Simulation summary

- BaLaSr$_{14}$ (space group P4/mmm): DFT-r2SCAN energy above the ground-state hull 31 meV/atom, crystal binding energy relative to isolated atoms 1.92 eV/atom, electronic density of states at the Fermi level N(E$_F$) 0.84 per eV per atom, bare Sommerfeld coefficient 31.8 mJ/(mol K²), ρ$_{calc}$ 2.81 g cm⁻³
- Ga$_5$Rh$_3$ (space group P$\bar{1}$): DFT-r2SCAN energy above the ground-state hull 0.0 meV/atom, crystal binding energy relative to isolated atoms 4.45 eV/atom, electronic density of states at the Fermi level N(E$_F$) 0.24 per eV per atom, bare Sommerfeld coefficient 4.48 mJ/(mol K²), ρ$_{calc}$ 9.12 g cm⁻³